{"formula": "NbSSe", "sg": "R3m", "xc": "PBE+D3(BJ)", "cell volume (hexagonal axes, 9 atoms) [Å³]": 178.4, "volume per atom [Å³]": 19.82}
{"formula": "Ba₅As₂O₂", "sg": "Ima2", "xc": "r²SCAN+rVV10", "unit cell volume (36 atoms) [Å³]": 1144}
{"formula": "Hf6SnBi2", "sg": "P-62m", "xc": "mBEEF", "volume of the unit cell [Å³]": 199.2, "number of formula units Z": 1, "volume per atom [Å³]": 22.13}
{"formula": "Pd₅IrGeSi₂", "sg": "Amm2", "xc": "PET-OMat-S (machine-learned potential)", "unit cell volume [Å³]": 267.4, "number of formula units Z": 2, "volume per atom [Å³]": 14.86}
{"formula": "NaBeP", "sg": "P4/nmm", "xc": "r²SCANh", "unit cell volume (Z = 2) [Å³]": 93.75, "volume per atom [Å³]": 15.63}
{"formula": "BiSbS₃", "sg": "R3m", "xc": "r2SCAN meta-GGA", "cell volume V (hexagonal axes, Z = 3) [Å³]": 367.3}
{"formula": "Sn₃Hg₂PbS₆", "sg": "P3̄1m", "xc": "PET-MAD-S 1.6 (machine-learned potential)", "unit cell volume (Z = 1) [Å³]": 293.8}
{"formula": "Ba₅Zn₆", "sg": "P6̄m2", "xc": "PET-OMat-S (machine-learned potential)", "unit cell volume [Å³]": 353.4, "number of atoms in the cell": 11, "volume per atom [Å³]": 32.13}
{"formula": "Ca2Y2O5", "sg": "Pbam", "xc": "r2SCAN meta-GGA", "unit-cell volume [Å³]": 510.5, "number of atoms in the cell": 36}
{"formula": "2H-WSe₂", "xc": "rVV10", "volume of the unit cell (Z = 2) [Å³]": 129.1}
{"formula": "Th₂In₅Te₂", "sg": "I4/mmm", "xc": "r²SCAN+rVV10", "unit-cell volume [Å³]": 514.4, "number of atoms in the cell": 18, "volume per atom [Å³]": 28.58}
{"formula": "SrCdBi₂", "sg": "I4/mmm", "xc": "r²SCAN+rVV10", "volume of the conventional unit cell [Å³]": 495.2, "number of atoms in the cell": 16}
{"formula": "hcp Mg", "xc": "PBE+D3", "volume of the conventional unit cell [Å³]": 45.43, "number of atoms in the cell": 2, "volume per atom [Å³]": 22.72}
{"formula": "ZrC", "sg": "R3m", "xc": "DFT (PBE)", "unit-cell volume (hexagonal axes) [Å³]": 1080, "number of atoms in the cell": 66, "volume per atom [Å³]": 16.37}
{"formula": "Sr₂ScTaO₆", "sg": "I4/m", "xc": "MACE-MPA-0 (machine-learned potential)", "volume of the unit cell [Å³]": 270.0, "number of formula units Z": 2}
{"formula": "α-Bi₂O₂(SeO₃)", "xc": "PBE+D3", "conventional cell volume [Å³]": 1033, "number of atoms in the cell": 64, "volume per atom [Å³]": 16.14}